{"compound": "Rb3SbSe4", "space_group": "I-43m", "method": "r2SCAN", "hole mass (harmonic mean over directions) [m_e]": 1.592}
{"compound": "Sb4TeSe3Cl4", "space_group": "P3m1", "system": "-2.4% biaxial strain in the (0001) plane", "method": "TASK", "hole mass (harmonic mean over directions) [m_e]": 1.695}
{"compound": "NaLiBeGeSe4", "space_group": "I-4", "system": "-1% uniaxial strain along [001]", "method": "PBEsol", "hole mass (harmonic mean over directions) [m_e]": 0.651, "energy relative to the unstrained cell [meV/atom]": 0.108, "uniaxial stress, positive in tension [GPa]": -0.131}
{"compound": "C18H16N2O4", "space_group": "P-1", "system": "at 1.5 GPa", "method": "EV93", "remark": "doubtful", "hole mass (harmonic mean over directions) [m_e]": 7.083}
{"compound": "C5H7I2N5", "space_group": "Pnma", "method": "TASK", "hole mass (harmonic mean over directions) [m_e]": 5.067}
{"compound": "Sr2Sb2O2S3", "space_group": "C2/m", "method": "TASK", "hole mass (harmonic mean over directions) [m_e]": 0.567}
{"compound": "HgBeS2", "space_group": "I-42d", "method": "r2SCAN", "hole mass (harmonic mean over directions) [m_e]": 0.545}
{"compound": "CuLi4AsBrCl", "space_group": "Imm2", "method": "PBEsol", "hole mass (harmonic mean over directions) [m_e]": 0.899}
{"compound": "BiInF6", "space_group": "P3", "method": "PBEsol", "remark": "doubtful: it relaxed to a cell whose proportions differ from the given one's by over 8%", "hole mass (harmonic mean over directions) [m_e]": 4.546, "energy relative to the R-3 order [meV/atom]": 2.217}
{"compound": "SrGeSe2", "space_group": "Cm", "method": "r2SCAN", "hole mass (harmonic mean over directions) [m_e]": 0.326}
{"compound": "Lu2GaInO6", "space_group": "C2/m", "method": "optB88-vdW", "hole mass (harmonic mean over directions) [m_e]": 1.087}
{"compound": "LiNaK2S2", "space_group": "P-4m2", "method": "r2SCAN", "remark": "doubtful", "hole mass (harmonic mean over directions) [m_e]": 1.441}
{"compound": "In2Sb2SeSTe4", "space_group": "Cm", "method": "r2SCAN+D4", "remark": "doubtful", "hole mass (harmonic mean over directions) [m_e]": 0.582}
{"compound": "GaPtTiLi", "space_group": "F-43m", "method": "r2SCAN", "hole mass (harmonic mean over directions) [m_e]": 0.965, "median energy of the optical transitions [eV]": 2.757}
{"compound": "CaLiCl3", "space_group": "R3c", "method": "MS0", "hole mass (harmonic mean over directions) [m_e]": 1.475}
{"compound": "In3AlP3Bi", "space_group": "R3m", "method": "MN15-L", "hole mass (harmonic mean over directions) [m_e]": 0.146}